{"compound": "orthorhombic ordered Zr0.5Ti0.5Pd2", "space_group": "Cmcm, #63", "method": "r²SCAN", "average Bader volume per Zr atom [Å³]": 13.1, "average Bader volume per Ti atom [Å³]": 10.3, "average Bader volume per Pd atom [Å³]": 18.2}
{"compound": "trigonal Tl3HgZn2F9", "space_group": "P-3m1, #164", "method": "r²SCAN", "average Bader volume per Tl atom [Å³]": 25.8, "average Bader volume per Hg atom [Å³]": 16.8, "average Bader volume per Zn atom [Å³]": 8.4, "average Bader volume per F atom [Å³]": 13.1}
{"compound": "orthorhombic Pd6Au5Sb", "space_group": "Immm, #71", "method": "r²SCAN", "average Bader volume per Pd atom [Å³]": 15.5, "average Bader volume per Au atom [Å³]": 17.8, "average Bader volume per Sb atom [Å³]": 16.1}
{"compound": "monoclinic Cs3GeSe3", "space_group": "C2/c, #15", "method": "r2SCAN+rVV10", "average Bader volume per Cs atom [Å³]": 38.6, "average Bader volume per Ge atom [Å³]": 17.5, "average Bader volume per Se atom [Å³]": 41.3}
{"compound": "orthorhombic Ti3V2Mo3", "space_group": "Immm, #71", "method": "r²SCAN", "average Bader volume per Ti atom [Å³]": 10.8, "average Bader volume per V atom [Å³]": 13.2, "average Bader volume per Mo atom [Å³]": 21.2}
{"compound": "orthorhombic CaAu3", "space_group": "Pmmn, #59", "method": "r²SCAN", "average Bader volume per Ca atom [Å³]": 11.9, "average Bader volume per Au atom [Å³]": 22.3}
{"compound": "orthorhombic CdNp2F11", "space_group": "Ibam, #72", "method": "r2SCAN+U", "average Bader volume per Cd atom [Å³]": 13.7, "average Bader volume per Np atom [Å³]": 15.4, "average Bader volume per F atom [Å³]": 15.2}
{"compound": "orthorhombic LaYIn3", "space_group": "Cmcm, #63", "method": "r²SCAN", "average Bader volume per La atom [Å³]": 25.5, "average Bader volume per Y atom [Å³]": 19.9, "average Bader volume per In atom [Å³]": 31.6}
{"compound": "trigonal ZrTi6Mo2", "space_group": "P-3m1, #164", "method": "r²SCAN", "average Bader volume per Zr atom [Å³]": 20.8, "average Bader volume per Ti atom [Å³]": 15.2, "average Bader volume per Mo atom [Å³]": 22.2}
{"compound": "orthorhombic YMnInSe3", "space_group": "Cmcm, #63", "method": "r2SCAN+rVV10", "average Bader volume per Y atom [Å³]": 15.0, "average Bader volume per Mn atom [Å³]": 13.7, "average Bader volume per In atom [Å³]": 28.6, "average Bader volume per Se atom [Å³]": 33.8}
{"compound": "Na4PoSe", "space_group": "P4/mmm", "method": "r2SCAN+rVV10", "average Bader volume per Na atom [Å³]": 11.1, "average Bader volume per Po atom [Å³]": 73.2, "average Bader volume per Se atom [Å³]": 59.2}
{"compound": "orthorhombic La3P2Se", "space_group": "Immm, #71", "method": "r2SCAN+rVV10", "average Bader volume per La atom [Å³]": 22.6, "average Bader volume per P atom [Å³]": 32.9, "average Bader volume per Se atom [Å³]": 32.9}
{"compound": "rhombohedral Fe3Cm(BO3)4", "space_group": "R32, #155", "method": "r2SCAN+U", "average Bader volume per Fe atom [Å³]": 7.6, "⟨V_Bader⟩(Cm) [Å³]": 17.0, "average Bader volume per B atom [Å³]": 1.5, "average Bader volume per O atom [Å³]": 13.1}
{"compound": "trigonal AgAlSe2", "space_group": "P3m1, #156", "method": "r²SCAN", "average Bader volume per Ag atom [Å³]": 22.9, "average Bader volume per Al atom [Å³]": 5.6, "average Bader volume per Se atom [Å³]": 28.6}
{"compound": "monoclinic La8RhIrPt2", "space_group": "P2/m, #10", "method": "r²SCAN", "average Bader volume per La atom [Å³]": 30.0, "average Bader volume per Rh atom [Å³]": 37.1, "average Bader volume per Ir atom [Å³]": 39.5, "average Bader volume per Pt atom [Å³]": 40.9}
{"compound": "trigonal Na2UF6", "space_group": "P-3, #147", "method": "r2SCAN+U", "average Bader volume per Na atom [Å³]": 8.4, "average Bader volume per U atom [Å³]": 15.0, "average Bader volume per F atom [Å³]": 13.8}